r²SCAN predicts that Mn2Co5Ir13 [R3m] has a total spin moment of 0.68 μB per formula unit.

r²SCAN+rVV10 gives Mo4BS8Br3 [P-6] a magnetic moment of 0.00 μB per formula unit.

r²SCAN predicts that LiMnAs [P4/nmm] (remark: not the ground state; doubtful: it relaxed to a cell whose proportions differ from the given one's by over 8%) has a magnetic moment of 4.90 μB per formula unit.

r²SCAN predicts that W3O8 [Pbam] has a magnetic moment of 0.00 μB/formula unit.

GGA-PBE gives CaCo2Si2 [I4/mmm] a total spin moment per formula unit of 0.00 μB.

r²SCAN-L gives Co2GaGe [Fm-3m] a magnetic moment of 1.29 μB per formula unit.

r²SCAN gives Na2TiO3 [C2/m] a magnetic moment of 0.00 μB per formula unit.

LDA+U predicts that copper(I) hexafluoroantimonate [R-3] has a magnetic moment per formula unit of 0.00 μB.

r²SCAN+rVV10 predicts that Tl2GeCl6 [Fm-3m] has a net magnetic moment of 0.00 μB per formula unit.

r²SCAN gives Ba3TiNb32O56 [Pm] a magnetic moment per formula unit of 0.00 μB.

r²SCAN gives Fe3Ni3Ir2 [Immm] a net magnetic moment of 0.00 μB per formula unit.

GGA-PBE gives YCuIn [P-62m] a magnetic moment per formula unit of 0.00 μB.

TM gives FeSeF [P3m1] (remark: another spin order may be lower) a total magnetic moment of 2.89 μB per formula unit.

GGA-PBEsol predicts that Ti3Zn2N [P4_132] has a magnetic moment per formula unit of 0.00 μB.

r²SCAN+U predicts that Rb3AgNi2Cl9 [P-3m1] has a total spin moment per formula unit of 0.00 μB.

r²SCAN gives Nb5TcSi2 [I4/mcm] a magnetic moment of 0.00 μB/formula unit.